DFT results

formula  space group  system  method  S binding energy (one added atom) [eV]  relaxation volume of one S interstitial [Å³]  change in total cell magnetisation on addition of one sulfur atom [μB]
Hf3N  R-3c  interstitial S  DFT-r2SCAN  1.71  12.9  0.00
Hf5N5O2  C2/m  interstitial sulfur (S(i))  DFT-r2SCAN  -4.06  17.5  0.00